Calculated properties

CuZr6Se2 in P-62m / r²SCAN / mean interband ε2 from 800 to 2500 nm: 41
Ni2Sc6Ge in Immm / r²SCAN / mean interband ε2 from 800 to 2500 nm: 38
Hf5Sc in Cm / r²SCAN / mean interband ε2 from 800 to 2500 nm: 34
Y3GaS2 in Immm / r²SCAN / mean interband ε2 from 800 to 2500 nm: 20
Al6PtLa2Ge4 in R-3m / r²SCAN / mean interband ε2 from 800 to 2500 nm: 15
TiV5Mo2 in I4/mmm / r²SCAN / mean interband ε2 from 800 to 2500 nm: 40
Pd2BaAsP in I4/mmm / r²SCAN / mean interband ε2 from 800 to 2500 nm: 17
CuCaN in P4/mmm / r²SCAN / mean interband ε2 from 800 to 2500 nm: 6.4
CuNbGeSi in P4/nmm / r²SCAN / mean interband ε2 from 800 to 2500 nm: 21
Nb9HfBa4O18 in P4/mmm / r²SCAN / mean interband ε2 from 800 to 2500 nm: 7.1
Mn2BaC2 in I4/mmm / r²SCAN / mean interband ε2 from 800 to 2500 nm: 10
NbTa2Ge6 in C222 / r²SCAN / mean interband ε2 from 800 to 2500 nm: 27
Al9Zn4Y11 in Cmmm / r²SCAN / mean interband ε2 from 800 to 2500 nm: 33
Al3IrSc3Si2 in P-62m / r²SCAN / mean interband ε2 from 800 to 2500 nm: 15
Ru2ZrSi2 in I4/mmm / r²SCAN / mean interband ε2 from 800 to 2500 nm: 23
ordered BaPt3Sn0.5Si0.5 in C2/m / r²SCAN / mean interband ε2 from 800 to 2500 nm: 30